DFT results

crystal & space group & theory & result \\
\hline
Ba4Bi3ZnO12 & Im-3m & r²SCAN & unscreened Drude plasma frequency ħω_p 2.63 eV; position of the lowest plasmon resonance 1.13 eV; interband absorption onset energy 2.05 eV; transparency window width above the plasmon energy 0.91 eV; fraction of incident sunlight absorbed by an opaque specimen 78 %; daylight transmittance of a 10 nm film 78 % \\
GaIr2Mg4Si & #187 & r²SCAN & unscreened Drude plasma frequency ħω_p 5.21 eV; lowest bare plasma energy over all polarisations 2.21 eV; position of the lowest plasmon resonance 16.11 eV; fraction of incident sunlight absorbed by an opaque specimen 47 %; daylight transmittance of a 10 nm film 31 %; width of the photon-energy range with hyperbolic dispersion 0.00 eV \\
AlAgMgLa & #216 & r²SCAN & unscreened Drude plasma frequency ħω_p 4.68 eV; position of the lowest plasmon resonance 12.14 eV; interband absorption onset energy 0.32 eV; fraction of incident sunlight absorbed by an opaque specimen 42 %; daylight transmittance of a 10 nm film 19 %; ⟨ε2^inter⟩ (800–2500 nm) 18 \\
InRuY & #189 & r²SCAN & unscreened Drude plasma frequency ħω_p 2.94 eV; lowest bare plasma energy over all polarisations 2.83 eV; position of the lowest plasmon resonance 13.72 eV; LSPR quality factor −ε′/ε″ (λ = 633 nm) 0.29; fraction of incident sunlight absorbed by an opaque specimen 36 %; daylight transmittance of a 10 nm film 23 % \\
ZnAuBa & #71 & r²SCAN & unscreened Drude plasma frequency ħω_p 4.25 eV; lowest bare plasma energy over all polarisations 3.47 eV; position of the lowest plasmon resonance 7.56 eV; LSPR quality factor −ε′/ε″ (λ = 633 nm) 0.74; fraction of incident sunlight absorbed by an opaque specimen 36 %; daylight transmittance of a 10 nm film 42 % \\
Au3Mg2Y3 & #193 & r²SCAN & unscreened Drude plasma frequency ħω_p 2.72 eV; lowest bare plasma energy over all polarisations 2.65 eV; position of the lowest plasmon resonance 11.95 eV; LSPR quality factor −ε′/ε″ (λ = 633 nm) 0.55; fraction of incident sunlight absorbed by an opaque specimen 39 %; daylight transmittance of a 10 nm film 33 % \\
Pt7CaSr2B2 & #166 & r²SCAN & unscreened Drude plasma frequency ħω_p 3.17 eV; lowest bare plasma energy over all polarisations 2.48 eV; position of the lowest plasmon resonance 9.78 eV; LSPR quality factor −ε′/ε″ (λ = 633 nm) 0.51; fraction of incident sunlight absorbed by an opaque specimen 40 %; daylight transmittance of a 10 nm film 31 % \\
Al8Cu3Ca3 & #12 & r²SCAN & unscreened Drude plasma frequency ħω_p 4.20 eV; lowest bare plasma energy over all polarisations 3.50 eV; position of the lowest plasmon resonance 13.78 eV; LSPR quality factor −ε′/ε″ (λ = 633 nm) 0.25; fraction of incident sunlight absorbed by an opaque specimen 35 %; daylight transmittance of a 10 nm film 19 % \\
La2PtCu3 & Fmmm & r²SCAN & unscreened Drude plasma frequency ħω_p 4.37 eV; lowest bare plasma energy over all polarisations 3.78 eV; position of the lowest plasmon resonance 11.60 eV; LSPR quality factor −ε′/ε″ (λ = 633 nm) 0.46; fraction of incident sunlight absorbed by an opaque specimen 39 %; daylight transmittance of a 10 nm film 39 % \\
Mg6RhAu2 & P-3m1 & r²SCAN & unscreened Drude plasma frequency ħω_p 6.30 eV; lowest bare plasma energy over all polarisations 5.93 eV; position of the lowest plasmon resonance 10.79 eV; LSPR quality factor −ε′/ε″ (λ = 633 nm) 0.69; fraction of incident sunlight absorbed by an opaque specimen 26 %; daylight transmittance of a 10 nm film 23 % \\
Mo2SrGe2C & #123 & r²SCAN & unscreened Drude plasma frequency ħω_p 3.54 eV; lowest bare plasma energy over all polarisations 2.10 eV; position of the lowest plasmon resonance 17.45 eV; fraction of incident sunlight absorbed by an opaque specimen 48 %; daylight transmittance of a 10 nm film 24 %; width of the photon-energy range with hyperbolic dispersion 0.05 eV \\
Rh4Y3Si4 & #71 & r²SCAN & unscreened Drude plasma frequency ħω_p 3.29 eV; lowest bare plasma energy over all polarisations 2.39 eV; position of the lowest plasmon resonance 17.16 eV; LSPR quality factor −ε′/ε″ (λ = 633 nm) 0.41; fraction of incident sunlight absorbed by an opaque specimen 41 %; daylight transmittance of a 10 nm film 36 % \\
Sn2Au2Sr & #11 & r²SCAN & unscreened Drude plasma frequency ħω_p 5.10 eV; lowest bare plasma energy over all polarisations 4.17 eV; position of the lowest plasmon resonance 11.86 eV; LSPR quality factor −ε′/ε″ (λ = 633 nm) 0.57; fraction of incident sunlight absorbed by an opaque specimen 37 %; daylight transmittance of a 10 nm film 38 % \\
Zn2CuPd & #123 & r²SCAN & unscreened Drude plasma frequency ħω_p 8.19 eV; lowest bare plasma energy over all polarisations 7.86 eV; position of the lowest plasmon resonance 10.48 eV; LSPR quality factor −ε′/ε″ (λ = 633 nm) 2.4; fraction of incident sunlight absorbed by an opaque specimen 22 %; daylight transmittance of a 10 nm film 54 % \\
Ca6O5F & #12 & r²SCAN & unscreened Drude plasma frequency ħω_p 3.21 eV; lowest bare plasma energy over all polarisations 3.13 eV; position of the lowest plasmon resonance 1.83 eV; transparency window width above the plasmon energy 3.73 eV; fraction of incident sunlight absorbed by an opaque specimen 54 %; daylight transmittance of a 10 nm film 97 % \\
Sr4AsP2 & #122 & r2SCAN+rVV10 & unscreened Drude plasma frequency ħω_p 1.65 eV; position of the lowest plasmon resonance 1.38 eV; transparency window width above the plasmon energy 0.00 eV; fraction of incident sunlight absorbed by an opaque specimen 72 %; daylight transmittance of a 10 nm film 88 %; width of the photon-energy range with hyperbolic dispersion 0.00 eV \\